DFT results

Compound; Symmetry; System; Method; Remark; Result
lead cobalt tungstate; C2/m; -; r2SCAN+U; -; abs(m_spin) on Co (SOC) 2.64 μB
Ba3Ir4In4; I-43m; -; r²SCAN; -; "wavelength at the reflectance minimum 530 nm; reflectance at the dip minimum 36 %"
Sc11Nb3O24; P1; vacancy on the O sublattice, site 1a at 0.47 0.15 0.01; HSE06; -; "charge-state transition level (2+/1+) referenced to the VBM 3.95 eV; charge-state transition level (2+/1+) under the CBM 0.85 eV"
FePt4PdAs; P4/mmm; on the lattice of FePt4PdP; PBEsol+DMFT; -; "largest lasting magnetic moment of any d shell in the paramagnetic regime 3.012 μB; instantaneous d-shell moment (maximum over sites) 3.126 μB"
Rb3LaSm2S6; C2/m; -; r2SCAN+rVV10; -; "closest Sm–S contact distance 2.83 angstrom; closest La–S contact distance 2.90 angstrom; closest Rb–S contact distance 3.30 angstrom"
HgP2; Pna2_1; -; HSE06+SOC; -; "undoped electrical conductivity over relaxation time along the a axis at 900 K 8e-05 ×10¹⁸ per Ω m s; σ_b/τ (undoped, 900 K) 8.3e-05 ×10¹⁸ per Ω m s; intrinsic c-axis conductivity normalised by the relaxation time τ at 900 K 9.8e-05 ×10¹⁸ per Ω m s"
Ag3PSe4; Pmn2_1; -; r²SCAN; -; "powder SHG coefficient 14.4 pm/V; maximum SHG coefficient d for parallel pump and harmonic polarizations 21.6 pm/V; nonlinear optical Miller delta δ_M 0.038 pm/V"
Zr2Pt2GaSb; I-42d; at 4 GPa; PBEsol; -; minimum optical phonon frequency ω_min at the Γ point (imaginary modes negative) 100.5 cm^-1
Sr2InIrO6 double perovskite; -; -; r²SCAN; -; T_CW -37 K
Fr2NaYbI6; Fm-3m; -; r2SCAN+rVV10; -; "occupation n_5d per Yb atom 2.1; occupation n_4f per Yb atom 13.3; mean energy of the filled ytterbium 4f states measured from the Fermi level -1.59 eV; occupation n_5p per I atom 5.5; mean energy of the filled iodine 5p states measured from the Fermi level -1.21 eV"
orthorhombic AuSn4(010)/tetragonal BaZrN2(001) interface; -; -; r2SCAN+rVV10; this method failed a lab check: work of separation; work of separation W_sep 0.757 J/m^2
Ca2NiSi3(011) surface; Fddd; no spin; PBEsol; -; γ_surf 1.1 J/m^2
KCs3I4; Cmmm; -; LDA; -; "speed of sound (shear waves, polycrystal) 1.181 km s⁻¹; Debye temperature from elastic constants 107.8 K"
bismuth nickelate; P-1; -; r2SCAN+U; -; "energy above the hull (EAH) 26 meV atom⁻¹; D_calc 8.87 g/cm³; spin-orbit-corrected formation energy per atom -1.094 eV/atom"
MoBe12; I4/mmm; (110) surface, ending in 2 Be over 2 Be and MoBe2; r²SCAN; -; work function φ 4.5 eV
rhombohedral Bi(0001)/CrB-type TaB(010) interface; -; -; r2SCAN+rVV10; -; "work of separation W_sep 2.60 J/m^2; d_min (film–substrate) 2.82 angstrom; V_CPD -0.38 eV"